Computed values

xenotime-type ScAsO4 / HSE / enthalpy of formation: -2.36 eV/atom
orthorhombic K2NiTe (space group Cmcm) / r2SCAN+rVV10 / enthalpy of formation: -0.46 eV/atom